DFT results

r2SCAN+rVV10 gives a film of PbBrF (001) on CrN (100) a work of separation of 0.509 J/m², a shortest distance across of 2.87 Å and an interface dipole of 0.210 eV.